First-principles data

With r2SCAN+rVV10, we obtain for cubic Bi6LaSr7Br2 (Fm-3m) a 555 nm reflectivity contrast between light polarizations of 0 points.